First-principles data

When a neutral Co vacancy (V_Co) in Co3MoRh3Ta in P-6m2 (24-atom host supercell, chemical potentials taken from the elemental phases) is calculated with r²SCAN+rVV10, the defect formation enthalpy ΔHf is 1.86 eV.